{"compound": "Ru3GeSi2", "space_group": "P4/mmm", "method": "r2SCAN", "volume of the conventional unit cell [Å³]": 76.71, "number of atoms in the cell": 6}